Computed values

Task: estimate the PBEsol+DMFT result for Fe$_{7}$Mn$_{2}$ in P$\bar{3}$1m (remark: not the ground state).
Answer: electronic heat capacity coefficient γ 70.128 mJ/(mol K²)

Q: What does PBEsol+DMFT give for a (0001) slab of NiLi$_{2}$O$_{2}$ (about 10 Å thick, with Cu for the outermost Li)?
A: The electronic heat capacity coefficient γ is 14.010 mJ/(mol K²).

Task: estimate the PBEsol+DMFT result for CoAl in R-3m.
Answer: electronic heat capacity coefficient γ 2.106 mJ/(mol K²)

Q: What does PBEsol+DMFT give for W$_{2}$VN$_{3}$ in P$\bar{6}$2c?
A: The electronic heat capacity coefficient γ is 8.814 mJ/(mol K²).

Q: What does PBEsol+DMFT give for VFeNi2 in P4/mmm (-0.5% biaxial strain in the (001) plane)?
A: The electronic heat capacity coefficient γ is 20.144 mJ/(mol K²).

Q: What does PBEsol+DMFT give for Hf2MoPd in Fm-3m?
A: The electronic heat capacity coefficient γ is 3.600 mJ/(mol K²).

Task: estimate the PBEsol+DMFT result for PtMoGe in P2$_{1}$/m.
Answer: electronic heat capacity coefficient γ 4.635 mJ/(mol K²)

Q: What does PBEsol+DMFT give for A15 Mo3Ge in Pm-3n?
A: The electronic heat capacity coefficient γ is 5.544 mJ/(mol K²).

Q: What does PBEsol+DMFT give for YNi4Cd in F-43m?
A: The electronic heat capacity coefficient γ is 13.830 mJ/(mol K²).

Task: estimate the PBEsol+DMFT result for Au$_{3}$Ni in P4/mmm.
Answer: electronic heat capacity coefficient γ 7.480 mJ/(mol K²)

Task: estimate the PBEsol+DMFT result for Nb2C in P-3m1 (+2% biaxial strain in the (11-20) plane).
Answer: electronic heat capacity coefficient γ 2.802 mJ/(mol K²)
In experiments on unstrained Nb2C (orthorhombic), the Sommerfeld coefficient is 0.84 mJ/(mol K²) (low-temperature specific heat).

Q: What does PBEsol+DMFT give for BiRh$_{2}$Nb$_{2}$Sb in P$\bar{4}$m2?
A: The electronic heat capacity coefficient γ is 35.178 mJ/(mol K²).

Q: What does PBEsol+DMFT give for α-MoB2 in P6/mmm (+3% biaxial strain in the (11-20) plane)?
A: The electronic heat capacity coefficient γ is 4.479 mJ/(mol K²).
When unstrained MoB2 (phase not stated) is measured, the Sommerfeld coefficient is 3.39 mJ/(mol K²).

Task: estimate the PBEsol+DMFT result for Co$_{4}$Y$_{2}$Si$_{3}$P in P4mm (-2% uniaxial strain along [110]).
Answer: electronic heat capacity coefficient γ 21.57 mJ/(mol K²)

Task: estimate the PBEsol+DMFT result for AgTiHfMg in Cmm2.
Answer: electronic heat capacity coefficient γ 4.836 mJ/(mol K²)

Task: estimate the PBEsol+DMFT result for a (100) slab of NiPdCaP$_{2}$ (about 8 Å thick, with Sr for the outermost Ca).
Answer: electronic heat capacity coefficient γ 6.040 mJ/(mol K²)

Task: estimate the PBEsol+DMFT result for PtRu$_{3}$La$_{2}$ in R$\bar{3}$m.
Answer: electronic heat capacity coefficient γ 10.812 mJ/(mol K²)

Task: estimate the PBEsol+DMFT result for TiWC$_{2}$ in R$\bar{3}$m.
Answer: electronic heat capacity coefficient γ 2.896 mJ/(mol K²)

Task: estimate the PBEsol+DMFT result for the (110) face of InNiPdY in F$\bar{4}$3m (7.0 Å film).
Answer: electronic heat capacity coefficient γ 7.496 mJ/(mol K²)

Q: What does PBEsol+DMFT give for Al$_{3}$Mn in P4$_{2}$/mnm?
A: The electronic heat capacity coefficient γ is 17.600 mJ/(mol K²).

Q: What does PBEsol+DMFT give for the (110) face of Al$_{2}$Ni$_{3}$Co$_{2}$ in C2/m (9.8 Å film)?
A: The electronic heat capacity coefficient γ is 63.882 mJ/(mol K²).

Task: estimate the PBEsol+DMFT result for Mo$_{2}$ZrSiC$_{4}$ in P3m1 (-1% biaxial strain in the (10-10) plane).
Answer: electronic heat capacity coefficient γ 6.512 mJ/(mol K²)

Task: estimate the PBEsol+DMFT result for the (100) face of PdSrP in I4$_{1}$md (6.3 Å film).
Answer: electronic heat capacity coefficient γ 3.921 mJ/(mol K²)

Q: What does PBEsol+DMFT give for the (001) face of MoTiSi in Pnma (8.0 Å film)?
A: The electronic heat capacity coefficient γ is 4.131 mJ/(mol K²).

Q: What does PBEsol+DMFT give for CrB-type NbB (+2.25% biaxial strain in the (001) plane, other dimensions held)?
A: The electronic heat capacity coefficient γ is 1.452 mJ/(mol K²).
In experiments on unstrained NbB (Cmcm), the Sommerfeld coefficient is 1.55 mJ/(mol K²).

Q: What does PBEsol+DMFT give for the (001) surface of Sc2Ti2Sn2N in I4/mmm (7.4 Å film)?
A: The electronic heat capacity coefficient γ is 12.789 mJ/(mol K²).

Q: What does PBEsol+DMFT give for Ni$_{2}$Co$_{2}$Ir in C2/m?
A: The electronic heat capacity coefficient γ is 52.55 mJ/(mol K²).

Q: What does PBEsol+DMFT give for ordered W$_{0.625}$Mo$_{0.375}$ in Im$\bar{3}$m?
A: The electronic heat capacity coefficient γ is 1.264 mJ/(mol K²).

Q: What does PBEsol+DMFT give for the (110) face of AlAuTi in I4mm (4.1 Å film)?
A: The electronic heat capacity coefficient γ is 23.580 mJ/(mol K²).

Q: What does PBEsol+DMFT give for the (110) face of BiGaPd$_{2}$Ti$_{2}$ in I$\bar{4}$2d (6.5 Å film)?
A: The electronic heat capacity coefficient γ is 24.924 mJ/(mol K²).

Task: estimate the PBEsol+DMFT result for the (100) face of InPd$_{2}$BaGe in P4/nmm (9.0 Å film).
Answer: electronic heat capacity coefficient γ 6.295 mJ/(mol K²)

Task: estimate the PBEsol+DMFT result for AuIrTi$_{4}$ in P4/mmm.
Answer: electronic heat capacity coefficient γ 8.610 mJ/(mol K²)